Computed values

| formula | space group | case | expt. | functional | result |
|---|---|---|---|---|---|
| tetragonal PbTiO3 | P4mm, No. 99 | -3% isotropic strain within the (001) plane | unstrained PbTiO3 (P4mm): Young's modulus 81 GPa (298 K), C13 77 GPa (single crystal, Brillouin scattering), C33 105 GPa (single crystal, Brillouin scattering); unstrained PbTiO3 (tetragonal, P4mm): C11 237 GPa, C12 90 GPa | DFT (PBEsol) | VRH shear modulus G 43.21 GPa; Young's modulus E in the Hill approximation 110.2 GPa; elastic tensor component C11 215.2 GPa; elastic tensor component C12 112.2 GPa; elastic tensor component C13 69.75 GPa; elastic tensor component C33 56.05 GPa |
| ScInN2 | P4/mmm | +3.6% shear strain between [001] and [110] | - | DFT (PBEsol) | VRH shear modulus G 120.8 GPa; Young's modulus E in the Hill approximation 300.3 GPa; E(ε) − E(0) 6.257 meV per atom; τ_shear 4.691 GPa; Hill-averaged Poisson ratio 0.243 |
| Pb2SSe | Imma, No. 74 | - | - | PET-MAD-S 1.6 (machine-learned potential) | VRH shear modulus G 24.62 GPa; Young's modulus E in the Hill approximation 63.76 GPa; maximum zone-centre phonon frequency ω_max of the modelled cell 200.0 cm⁻¹; relative energy vs. R-3m ordering 3.560 meV per atom; Hill-averaged Poisson ratio 0.295; longitudinal wave velocity of the polycrystalline aggregate 3.305 km s⁻¹ |
| Ta-W compound TaW2 | I4/mmm, No. 139 | - | - | EAM (force field) | VRH shear modulus G 120.5 GPa; Young's modulus E in the Hill approximation 313.6 GPa; elastic tensor component C11 402.4 GPa; elastic tensor component C12 192.7 GPa; elastic tensor component C13 193.2 GPa; elastic tensor component C33 400.8 GPa |